Computed values

Within vdW-DF-C09, TaMn4Au (space group F-43m) (remark: another spin order may be lower) is found to have a total magnetic moment per formula unit of 1.40 μ_B.

Within DFT-HSE06, A15 V₃Ga (remark: in its own antiferromagnetic order) is found to have a total magnetic moment per formula unit of 0.00 μ_B.

Within DFT-r2SCAN, the vanadium selenide VSe₂ (space group P-3m1) (remark: not the ground state) is found to have a total magnetic moment per formula unit of 1.02 μ_B.

GdCd4O(BO3)3 (space group Cm) was studied in BLYP (remark: in its own antiferromagnetic order), where its total magnetic moment per formula unit equals 0.00 μ_B.

Within DFT-r2SCAN, MoReSi3 (space group P4/nmm) is found to have a total magnetic moment per formula unit of 0.00 μ_B.

the zinc rhodium oxide ZnRh₂O₄ (space group Fd-3m) was studied in DFT-r2SCAN, where its total magnetic moment per formula unit equals 0.00 μ_B.

Mn₂OSe (space group I-42d) was studied in r2SCAN+rVV10, where its total magnetic moment per formula unit equals 0.00 μ_B.

DySc₄ intermetallic (space group I4/mmm) was studied in PBEsol+SOC (remark: another spin order may be lower), where its total magnetic moment per formula unit equals 4.69 μ_B.

Within DFT-r2SCAN, the lithium iron oxide Li₄FeO₅ (space group P-1) is found to have a total magnetic moment per formula unit of 0.00 μ_B.

Within DFT-r2SCAN, the cerium palladium phosphide CePdP (space group P6₃/mmc) (remark: other calculations of this phase find no net moment) is found to have a total magnetic moment per formula unit of 1.00 μ_B.

CoNi2Be3 (space group P-3m1) was studied in DFT-r2SCAN, where its total magnetic moment per formula unit equals 0.00 μ_B.

Within vdW-DF3-opt2, GdIn3 (space group Pm-3m) (remark: in its own antiferromagnetic order) is found to have a total magnetic moment per formula unit of 0.00 μ_B.

Within r2SCAN+rVV10, the potassium magnesium sulfide K₄MgS₃ (space group P-1) is found to have a total magnetic moment per formula unit of 0.00 μ_B.

RbVOF₃ (space group Pbam) was studied in r2SCAN+U, where its total magnetic moment per formula unit equals 0.00 μ_B.

Within DFT-r2SCAN, Mg2InO2(BO3) (space group Pbam) is found to have a total magnetic moment per formula unit of 0.00 μ_B.

Within DFT-PBE, the barium gadolinium copper selenide BaGdCuSe₃ (space group Cmcm) is found to have a total magnetic moment per formula unit of 0.00 μ_B.

ι-Ce₇O₁₂ was studied in r2SCAN+U, where its total magnetic moment per formula unit equals 4.00 μ_B.

B19 TiPd (space group Pmma) was studied in vdW-DF3-opt2, where its total magnetic moment per formula unit equals 0.00 μ_B.

Within r2SCAN+D4, the lithium iridium telluride Li₆Ir₇Te₁₄ (space group P-3m1) is found to have a total magnetic moment per formula unit of 0.00 μ_B.

Within DFT-PBE, the potassium tin antimonide KSnSb (space group P6₃mc) is found to have a total magnetic moment per formula unit of 0.00 μ_B.

Ba3MgO4 (space group P4/nmm) was studied in DFT-r2SCAN, where its total magnetic moment per formula unit equals 0.00 μ_B.

Ti₃Pb intermetallic (space group Pm-3n) was studied in HSE03 (remark: another spin order may be lower), where its total magnetic moment per formula unit equals 3.67 μ_B.

Within DFT-r2SCAN, the manganese aluminum carbide MnAl₂C₂ (space group P2/c) is found to have a total magnetic moment per formula unit of 0.00 μ_B.

Within DFT-r2SCAN, Ti₂CoAl₃ intermetallic (space group P4/mmm) is found to have a total magnetic moment per formula unit of 0.00 μ_B.

the potassium copper molybdenum sulfide KCuMoS₄ (space group C2) was studied in DFT-r2SCAN, where its total magnetic moment per formula unit equals 0.00 μ_B.

Within r2SCANh, the cadmium molybdenum fluoride CdMoF₆ (space group R-3) is found to have a total magnetic moment per formula unit of 2.0 μ_B.

Within DFT-r2SCAN, the titanium molybdenum arsenide TiMo₃As₄ (space group Pm) is found to have a total magnetic moment per formula unit of 0.00 μ_B.

Within DFT-r2SCAN, the indium tantalum oxide InTaO₃ (space group Pm-3m) is found to have a total magnetic moment per formula unit of 0.00 μ_B.

Within DFT-r2SCAN, CaMg(TeO₃)₂ (space group R-3) is found to have a total magnetic moment per formula unit of 0.00 μ_B.

Within r2SCAN+rVV10, the scandium titanium nitride Sc₂TiN₃ (space group I4/mmm) is found to have a total magnetic moment per formula unit of 0.00 μ_B.

Within DFT-r2SCAN, the iron rhodium phosphide Fe₂RhP (space group I-4) is found to have a total magnetic moment per formula unit of 5.55 μ_B.

Within TM, Co₄NiPd₃ intermetallic (space group R-3m) (remark: another spin order may be lower) is found to have a total magnetic moment per formula unit of 8.90 μ_B.